BiAg₃F₈ [P2, No. 3] by DFT (r2SCAN) → principal EFG component Vzz at the Bi site -22.0 ×10²¹ V/m², ηQ(Bi) 0.14, modulus of the bismuth nuclear quadrupole coupling e²Qq/h 225 MHz, highest Bi NQR frequency 37.4 MHz
Sr4ZrN4 [P-1], holes by r2SCAN + SOC (remark: The undoped crystal's own electrons and holes change the coefficient by 10 μV/K or more up to 10¹⁸ per cm³ at 900 K, and the second set's often at heavier doping and lower temperature too. Those values hang on the gap, and on giving electrons and holes the same relaxation time. r2SCAN usually makes a gap too narrow. HSE06 gives these bands a gap of 1.76 eV) → largest ratio of power factor to scattering time at room temperature 8.2 ×10¹⁰ W/(m K² s), largest ratio of power factor to scattering time at 600 K 13 ×10¹⁰ W/(m K² s)
ScZn₂CsBr₈ [R3̄, No. 148] by r2SCAN+rVV10 → Zn–Br nearest-neighbor distance 2.32 Å, Sc–Br nearest-neighbor distance 2.65 Å, Cs–Br nearest-neighbor distance 3.83 Å
Al₄RhGe [I4₁/amd, No. 141] by DFT (r2SCAN) → interband ε2 at 0.5 eV 36, interband ε2 at 0.75 eV 11, interband ε2 at 1 eV 8.3, interband ε2 at 1.25 eV 9.1, interband ε2 at 1.5 eV 11, interband ε2 at 2 eV 20
MnTi₃ [P4/mmm, No. 123] by DFT (r2SCAN) → color coordinate L* 78, CIELAB red-green coordinate a* -1, CIELAB b* -2, C* value in CIELAB color space 3
melt-quenched amorphous titanium tantalum yttrium zirconium oxide (Ta/(Ti+Ta+Y+Zr) = 0.26, Y/(Ti+Ta+Y+Zr) = 0.2, Zr/(Ti+Ta+Y+Zr) = 0.18) by r2SCAN+rVV10 (remark: a learned potential made the glass) → Cahill–Pohl κ_min at room temperature 1.0 W/mK, Cahill–Pohl κ_min in the high-temperature limit 1.2 W/mK, longitudinal acoustic (LA) sound velocity vLA 5.50 km/s, shear-wave velocity VS 2.92 km/s
BiSb₃Te₆ [R3̄m, No. 166], native bismuth interstitial, in the growth regime where the defect forms most readily by r2SCAN+rVV10 with HSE06 band edges (remark: further charges may be stable) → defect formation energy with EF halfway between the VBM and CBM 1.96 eV
PdRu₃Y₄ [P4/mmm, No. 123] by hybrid DFT (HSE06) → bulk modulus B0 114 GPa